zircon-type thulium orthophosphate(101), top layer Tm, then 2 O, from the bulk band edges by r²SCAN (remark: 4f levels left out) => surface electron affinity -1.28 eV
In5As3S3(010) (Pmm2), top layer InAs, then InAs and InS, from the bulk band edges by HSE => surface electron affinity 4.09 eV
KNaEuNbO5(101) (P4/nmm), top layer a half-occupied layer of Na, then 2 O, from the bulk band edges by HSE => surface electron affinity 1.95 eV
Rb3SmP2S8(10-2) (P21), top layer S, then 2 S, from the bulk band edges by r²SCAN+rVV10 (remark: 4f levels left out) => surface electron affinity 2.74 eV
Hf2Pd2InSb(001) (I-42d), top layer Hf2InSb, then 2 Pd, from the bulk band edges by HSE => surface electron affinity 3.83 eV
AgP2BiSe6 (R-3), 2D sheet, 1 layer by LDA (remark: doubtful) => surface electron affinity 4.37 eV
Rb3Cr(OH)6(10-14) (R-3c), top layer H, then Rb0.5OH2 (out of RbO2H2), Rb0.5O (out of RbO2H2), O and RbCr, from the bulk band edges by HSE => surface electron affinity 0.14 eV
BaGaAlTe4(100) (P4/nbm), top layer 2 Te, then BaGaAl, from the bulk band edges by r²SCAN+rVV10 => surface electron affinity 4.33 eV
K2PtSb2(100) (Cmcm), 13.8 Å film by HISS => surface electron affinity 2.16 eV
CsCdTlCl6(11-20) (P312), 13.6 Å film by r²SCAN => surface electron affinity 5.13 eV
Cu2Al2Te3Se (C2), (20-1) surface, ending in Cu over Se, from the bulk band edges by HSE => surface electron affinity 3.42 eV
Hg2ZnTe3(010) (Cc), 6.8 Å film by N12 => surface electron affinity 3.72 eV